Formula, Space group, System, Theory, "Constant-volume heat capacity at 298 K (PBEsol, harmonic approximation) [J/(mol K)]"
orthorhombic SmPtSn, "Pnma, no. 62", -, "PBEsol, harmonic, at constant volume", 72.9
NaAcPo2, R-3m, element: Na, "PBEsol, harmonic, at constant volume", 98.4
B2 ScMg, "Pm-3m, no. 221", -, "PBEsol, harmonic, at constant volume", 46.6
Li2SrS2, P-3m1, -, "PBEsol, harmonic, at constant volume", 110.5
La4Si3, I-43d, -, "PBEsol, harmonic, at constant volume", 166.6
RuRhSb2, P21/c, element: Sb, "PBEsol, harmonic, at constant volume", 94.4
rhombohedral Sm2CuCoO6, "R-3, no. 148", -, "PBEsol, harmonic, at constant volume", 202
hexagonal BaPt, "P6_3/mmc, no. 194", -, "PBEsol, harmonic, at constant volume", 49.2